GGA-PBE predicts that Al1 Br2 P2 Sb1 [P2/m, no. 10] has a unit cell volume of 149.5 Å³ and a number of formula units Z of 1.
r²SCAN predicts that La4Te3S5 [P2] has a unit cell volume of 320.2 Å³, a number of atoms in the cell of 12 and a volume per atom of 26.68 Å³.
GGA-PBEsol predicts that B2 Ca1 Co2 N1 [I4/mmm, no. 139] has a unit cell volume (12 atoms) of 121.5 Å³.
r²SCAN gives C3 Cr2 Nb2 [R-3m, no. 166] a unit cell volume (hexagonal axes) of 233.9 Å³, a number of atoms in the cell of 21 and a volume per atom of 11.14 Å³.